At the BSE on r2SCAN level, CdGa4P4S in R3m shows a linear dichroism in P K-edge XAS of 0.09 Mb and a BSE core-exciton binding energy of the first P K-edge peak of -1.9 eV.